fcc iridium (Fm3̄m, #225), -1.6% biaxial strain parallel to (111) | PBEsol | ρλ figure of merit for basal-plane transport 3.689 10⁻¹⁶ Ω m² | ρλ product along [001] 3.505 10⁻¹⁶ Ω m² | strain energy Es 19.84 meV atom⁻¹ | average in-plane stress (tensile positive) -14.78 GPa
NiAu₃ (I4/mmm, #139) | PBEsol | ρλ figure of merit for basal-plane transport 9.087 10⁻¹⁶ Ω m² | ρλ product along [001] 8.955 10⁻¹⁶ Ω m²
ZrTa₃Ge₂ (I4mm, #107) | PBEsol | ρλ figure of merit for basal-plane transport 16.46 10⁻¹⁶ Ω m² | ρλ product along [001] 35.49 10⁻¹⁶ Ω m² | Poisson's ratio νH in the Hill approximation 0.335
CaNiSiGe₂ (I4mm, #107) | PBEsol | ρλ figure of merit for basal-plane transport 12.83 10⁻¹⁶ Ω m² | ρλ product along [001] 17.75 10⁻¹⁶ Ω m² | Poisson's ratio νH in the Hill approximation 0.303 | polycrystalline P-wave velocity 5.348 km s⁻¹ | transverse elastic wave velocity in the polycrystal 2.841 km s⁻¹ | θD from the mean sound velocity 366.8 K
HfZrPdZn (P4mm, #99) | r2SCAN | ρλ figure of merit for basal-plane transport 12.91 10⁻¹⁶ Ω m² | ρλ product along [001] 11.47 10⁻¹⁶ Ω m²
MgVGe (P4/nmm, #129) | PBEsol | ρλ figure of merit for basal-plane transport 13.45 10⁻¹⁶ Ω m² | ρλ product along [001] 110.5 10⁻¹⁶ Ω m² | Poisson's ratio νH in the Hill approximation 0.271 | polycrystalline P-wave velocity 5.769 km s⁻¹ | transverse elastic wave velocity in the polycrystal 3.236 km s⁻¹ | θD from the mean sound velocity 422.1 K
BaAuAlGe₂ (I4mm, #107) | PBEsol | ρλ figure of merit for basal-plane transport 13.26 10⁻¹⁶ Ω m² | ρλ product along [001] 24.10 10⁻¹⁶ Ω m² | Poisson's ratio νH in the Hill approximation 0.281 | polycrystalline P-wave velocity 3.994 km s⁻¹ | transverse elastic wave velocity in the polycrystal 2.205 km s⁻¹ | θD from the mean sound velocity 260.7 K
Be₂Zr (P6/mmm, #191) | r2SCAN | ρλ figure of merit for basal-plane transport 12.48 10⁻¹⁶ Ω m² | ρλ product along [001] 6.737 10⁻¹⁶ Ω m²